With r²SCAN, we obtain for Sc3Hf in Imm2, orthorhombic a cell volume V of 191.6 Å³, a number of atoms in the cell of 8 and a volume per atom of 23.95 Å³. Calculations on IrWO5 in Amm2, orthorhombic with r²SCAN yield a conventional cell volume (14 atoms) of 182.0 Å³. With HISS, we obtain for Cd6S2Te3Se in P1, triclinic a volume of the unit cell (Z = 1) of 361.9 Å³. Calculations on sodium ozonide in P21, monoclinic with MACE-MPA-0 (machine-learned potential) yield a unit-cell volume of 119.6 Å³, a number of atoms in the cell of 8 and a volume per atom of 14.95 Å³. Calculations on copper molybdate in P2/c, monoclinic with r²SCAN yield a conventional cell volume of 129.6 Å³ and a number of atoms in the cell of 12. Calculations on indium monosulfide in Pnnm, orthorhombic with PBEsol+D3 (remark: doubtful: it relaxed to a cell whose proportions differ from the given one's by over 8%) yield a unit cell volume (8 atoms) of 179.7 Å³ and a volume per atom of 22.46 Å³. Calculations on silver bismuth telluride in I-42d, tetragonal with TM yield a unit cell volume (Z = 4) of 595.6 Å³. Calculations on CsMgAuS2 in Cmme, orthorhombic with r2SCAN+rVV10 yield a volume of the unit cell (20 atoms) of 530.2 Å³.